Formula & Space group & Theory & Bare Drude plasma energy [eV] & Minimum unscreened ħω_p over polarizations [eV] & ħω of the lowest plasmon [eV] & Solar-weighted absorptance of an optically thick sample [%] & Visible light transmittance of a 10 nm film [%] & Width of the hyperbolic region [eV] \\
\hline
ordered W0.1Mo0.9 & #123 & r2SCAN meta-GGA & 7.94 & 7.68 & 11.02 & 34 & 14 & 0.00 \\